Computed values

Zr₄Ta₂Al₃C₃ [C2/c] / r2SCAN / electrons per atom (filled shells, C 2p) 3.2 / band centre from the Fermi level (filled shells, C 2p) -3.77 eV
K4SnS4 [P42/nmc] / r2SCAN+rVV10 / electrons per atom (filled shells, K 3p) 6.0 / band centre from the valence band top (filled shells, K 3p) -12.76 eV / electrons per atom (filled shells, Sn 5s) 1.1 / band centre from the valence band top (filled shells, Sn 5s) -7.60 eV / electrons per atom (filled shells, Sn 5p) 2.1 / electrons per atom (filled shells, S 3p) 5.1
Fe₄NiRh [C2/m] / r2SCAN / electrons per atom (filled shells, Fe 3d) 6.6 / band centre from the Fermi level (filled shells, Fe 3d) -3.17 eV / electrons per atom (filled shells, Ni 3d) 8.8 / band centre from the Fermi level (filled shells, Ni 3d) -2.71 eV / electrons per atom (filled shells, Rh 4d) 8.4 / band centre from the Fermi level (filled shells, Rh 4d) -3.30 eV
Sr₃La₂PuTe₆ [C2/m] / r2SCAN+rVV10 / electrons per atom (filled shells, Te 5s) 1.7 / band centre from the Fermi level (filled shells, Te 5s) -12.11 eV / electrons per atom (filled shells, Te 5p) 4.8 / band centre from the Fermi level (filled shells, Te 5p) -3.75 eV
YScAgZn [F-43m] / r2SCAN / electrons per atom (filled shells, Y 4d) 2.5 / band centre from the Fermi level (filled shells, Y 4d) -1.91 eV / electrons per atom (filled shells, Sc 3d) 1.8 / band centre from the Fermi level (filled shells, Sc 3d) -1.52 eV / electrons per atom (filled shells, Ag 4d) 9.7 / band centre from the Fermi level (filled shells, Ag 4d) -5.29 eV
Ba4PdIn [P21/m] / r2SCAN / electrons per atom (filled shells, Ba 5p) 6.0 / band centre from the Fermi level (filled shells, Ba 5p) -14.44 eV / electrons per atom (filled shells, Pd 4d) 9.7 / band centre from the Fermi level (filled shells, Pd 4d) -2.83 eV / electrons per atom (filled shells, In 5s) 1.7 / band centre from the Fermi level (filled shells, In 5s) -4.89 eV
U₂PtCu₃Si₄ [P-4m2] / r2SCAN / electrons per atom (filled shells, Cu 3d) 9.7 / band centre from the Fermi level (filled shells, Cu 3d) -3.79 eV / electrons per atom (filled shells, Si 3p) 3.0 / band centre from the Fermi level (filled shells, Si 3p) -3.80 eV
Na₄Ca₂TiP₄ [Cc] / r2SCAN / electrons per atom (filled shells, Ti 3d) 2.8 / band centre from the valence band top (filled shells, Ti 3d) -1.42 eV / electrons per atom (filled shells, P 3p) 4.6 / band centre from the valence band top (filled shells, P 3p) -1.25 eV
RbPbNpO₆ [Imma] / r2SCAN / electrons per atom (filled shells, Np 6d) 1.7 / band centre from the valence band top (filled shells, Np 6d) -3.28 eV / electrons per atom (filled shells, Np 5f) 3.5 / band centre from the valence band top (filled shells, Np 5f) -2.08 eV / electrons per atom (filled shells, O 2p) 4.6 / band centre from the valence band top (filled shells, O 2p) -2.03 eV
Ni₂GaSi [P4/mmm] / r2SCAN / electrons per atom (filled shells, Ni 3d) 8.9 / band centre from the Fermi level (filled shells, Ni 3d) -2.81 eV / electrons per atom (filled shells, Ga 4s) 1.0 / band centre from the Fermi level (filled shells, Ga 4s) -8.24 eV / electrons per atom (filled shells, Ga 4p) 2.5 / band centre from the Fermi level (filled shells, Ga 4p) -5.01 eV
Sc₃Mg₁₂Zr [P4/mmm] / r2SCAN / electrons per atom (filled shells, Sc 3d) 2.2 / band centre from the Fermi level (filled shells, Sc 3d) -0.82 eV / electrons per atom (filled shells, Zr 4d) 3.9 / band centre from the Fermi level (filled shells, Zr 4d) -0.99 eV
SrCeAs2 [P63/mmc] / r2SCAN+rVV10 / electrons per atom (filled shells, Ce 5d) 2.3 / electrons per atom (filled shells, Ce 4f) 1.0 / band centre from the valence band top (filled shells, Ce 4f) -0.51 eV / electrons per atom (filled shells, As 4s) 1.6 / band centre from the valence band top (filled shells, As 4s) -9.33 eV / electrons per atom (filled shells, As 4p) 4.0
Sc₃ZrBi₂ [P-4m2] / r2SCAN / electrons per atom (filled shells, Bi 6p) 3.9 / band centre from the Fermi level (filled shells, Bi 6p) -3.43 eV
NiZnGa₂ [Cmcm] / r2SCAN / electrons per atom (filled shells, Ga 4p) 2.5 / band centre from the Fermi level (filled shells, Ga 4p) -4.26 eV
NaInCr2O8·2H2O [C2/m] / r2SCAN / electrons per atom (filled shells, O 2p) 4.8 / band centre from the valence band top (filled shells, O 2p) -2.19 eV / electrons per atom (filled shells, H 1s) 0.3 / band centre from the valence band top (filled shells, H 1s) -7.14 eV
Ba₂HoInSe₅ [Cmc2₁] / r2SCAN+rVV10 / electrons per atom (filled shells, Se 4p) 4.9 / band centre from the valence band top (filled shells, Se 4p) -1.61 eV